Calculated properties

Crystal; Symmetry; lab value; Theory; Constant-volume heat capacity (Cv, 50 K) [J/(mol K)]; Constant-volume heat capacity (Cv, 100 K) [J/(mol K)]; Constant-volume heat capacity (Cv, 200 K) [J/(mol K)]; Constant-volume heat capacity (Cv, 298 K) [J/(mol K)]; Constant-volume heat capacity (Cv, 600 K) [J/(mol K)]; Constant-volume heat capacity (Cv, 1000 K) [J/(mol K)]
Cl5Cs2IrO; Cmcm; -; r2SCAN+rVV10; 90.9; 147.6; 191.7; 206.1; 218.7; 222.3
gadolinium sesquioxide (Gd2O3); R-3c; Gd2O3 (Ia-3): heat capacity 106.7 J/(mol K) (298.15 K); r²SCAN; 21.5; 50.5; 88.5; 105.0; 119.0; 122.5
AlCr6Ga; Pm-3; -; r²SCAN; 34.4; 107.2; 167.2; 183.2; 195.2; 198.4
GaInO3; R-3; -; r²SCAN; 12.0; 37.0; 75.5; 96.0; 116.0; 121.5
BaIn2Te4; Cccm; -; r2SCAN+rVV10; 98.7; 144.9; 165.9; 170.8; 173.6; 174.3
CaNiO12P4; C2/c; -; r2SCAN+U; 43; 113; 220; 284; 382; 419
CsHoS2; R-3m; -; r2SCAN+rVV10; 36.8; 66.4; 88.4; 94.4; 98.4; 99.2
Ag3C2O6; P-1; -; r2SCAN+rVV10; 60; 112; 160; 187; 234; 256
C3A (Ca3Al2O6); I4/mmm; Ca3Al2O6 (Pa-3): heat capacity 209.7 J/(mol K) (298.15 K); r²SCAN; 20; 76; 161; 206; 253; 266
dinitrogen tetraoxide (N2O4); P21/c; -; r2SCAN+rVV10; 32.4; 55.2; 78.0; 93.0; 119.4; 135.0
kröhnkite-type Na2Mn(SO4)2·2H2O; -; -; r2SCAN+U; 61; 139; 226; 283; 374; 418
monoclinic divanadium trioxide (V2O3); -; V2O3 (R-3c): heat capacity 103.3 J/(mol K) (298 K); r2SCAN+U; 5.0; 26.5; 69.0; 92.5; 115.0; 121.0
CuGaHg2S4; I-4; -; r²SCAN; 69.6; 119.2; 168.0; 184.0; 195.2; 198.4
Br3InK; P-3; -; r2SCAN+rVV10; 71.5; 103.0; 118.5; 121.5; 124.0; 124.5
SSe2Sr3; P-3m1; -; r2SCAN+rVV10; 55.8; 109.8; 137.4; 144.0; 148.2; 149.4
ZnIn2Se4; I-4; -; r2SCAN+rVV10; 67.2; 122.5; 158.2; 166.6; 172.9; 173.6
Chinese purple (BaCuSi2O6); I41/acd; -; r²SCAN; 36; 77; 135; 171; 220; 237
Zr5CSb3; P63/mcm; -; r²SCAN; 61.2; 136.8; 189.9; 207.0; 219.6; 222.3
Ba4LuO12Re2; R-3m; -; r²SCAN; 103; 209; 329; 388; 448; 464
AgLa3S7Si; P63; -; r²SCAN; 78; 168; 245; 271; 292; 296
CeSe2S; P21/m; -; r2SCAN+rVV10; 37.2; 68.0; 88.8; 94.4; 98.4; 99.2
Al2Ba3P4; Pnma; -; r2SCAN+rVV10; 67.5; 128.7; 185.4; 204.3; 218.7; 222.3
AsNi3O8V; C2/m; -; r2SCAN+U; 22; 87; 185; 237; 295; 313
YCuTe2; P3m1; -; r2SCAN+rVV10; 44.8; 77.6; 93.2; 96.8; 99.2; 99.6